First-principles data

Rh5InAl4 (P4/mmm, no. 123) by r2SCAN meta-GGA -> bulk modulus 201 GPa
YInSe3 (P3m1, no. 156), ultrathin sheet, layer number N = 1 by DFT-LDA (remark: doubtful) -> surface electron affinity 6.56 eV
4H-silicon carbide, silicon on the carbon site neighboring magnesium substituting for silicon by r2SCAN meta-GGA -> metastable transition level above valence band (+3/+2) 0.84 eV, metastable transition level above valence band (+2/+1) 0.65 eV, metastable transition level above valence band (+1/0) 0.36 eV
manganese ferrocyanide (Mn2Fe(CN)6) (P-31m, no. 162), (10-10) facet, terminated by 2 N over Mn by r2SCAN meta-GGA -> outer atoms move out from slab middle (N) -0.08 Å
C11H8Br3HgN3O (C2/m) by r²SCAN+rVV10 -> field gradient Vzz (O) -15.4 ×10²¹ V/m², quadrupole coupling size (O) 9.54 MHz, highest NQR line (O) 2.86 MHz
Ti4Sb2P (Pbam) by r2SCAN meta-GGA -> electrons per atom (filled shells, Ti 3d) 3.0, band centre from the Fermi level (filled shells, Ti 3d) -1.70 eV, electrons per atom (filled shells, Sb 5s) 1.6, band centre from the Fermi level (filled shells, Sb 5s) -9.99 eV, electrons per atom (filled shells, Sb 5p) 3.7, band centre from the Fermi level (filled shells, Sb 5p) -3.33 eV
PdNiAuIn (Pmmm, no. 47), -3% biaxial strain parallel to (001) by SevenNet-0 (machine-learned potential) (remark: doubtful: it relaxed to a cell whose proportions differ from the given one's by over 8%) -> energy relative to the unstrained cell 15.20 meV/atom, mean in-plane stress, positive in tension -5.549 GPa
Ca2NiPtO6 (C2/m, no. 12) by r²SCAN+U -> states at the Fermi level per eV per atom of its element (Ca 3d) 0.060, states at the Fermi level per eV per atom of its element (Ni 3d) 0.23, states at the Fermi level per eV per atom of its element (Pt 5d) 1.26, states at the Fermi level per eV per atom of its element (O 2p) 0.44
ZrCu6Al6 (Immm, no. 71) by r2SCAN meta-GGA -> nearest neighbours (Cu–Cu) 2.47 Å, nearest neighbours (Cu–Al) 2.51 Å, nearest neighbours (Zr–Al) 2.89 Å
beta-sodium disulfide, electron carriers by r²SCAN + SOC -> Seebeck coefficient at 600 K (doping 1e+18 per cm³) -516 μV/K, Seebeck coefficient at 600 K (doping 1e+19 per cm³) -320 μV/K, Seebeck coefficient at 600 K (doping 1e+20 per cm³) -144 μV/K
AgPuO(PO4) (C2/c, no. 15) by r²SCAN+U -> computed least direct gap 1.40 eV, computed band gap with spin-orbit coupling 1.49 eV
SrHgO2 (R-3m, no. 166) by r2SCAN meta-GGA -> static permittivity 6.9
AgTe2 (Pnnm, no. 58) by r²SCAN+rVV10 -> states at Fermi level with spin-orbit coupling 0.47 per eV per atom
Ba2NiPdO5 (Cmc21, no. 36) by r²SCAN+U -> magnetisation 0.22 T, spin polarisation at Fermi level 23 %
Hf3Fe2In3 (P-62m) by r2SCAN meta-GGA -> states at Fermi level with spin-orbit coupling 0.46 per eV per atom
NiRhTe6 (R-3, no. 148) by r2SCAN meta-GGA -> computed band gap with spin-orbit coupling 0.00 eV